Calculated properties

We ran DFT-r2SCAN on Ni4Cu3 in I4/mmm, tetragonal (biaxial ε∥ = +1.5%, (001) plane) and found that its εzz (z normal to the (001) plane) is -2.004 %.

When MoPd4 in I4/m, tetragonal (biaxial ε∥ = +3%, (001) plane) is calculated with DFT-r2SCAN, the εzz (z normal to the (001) plane) is -3.770 %.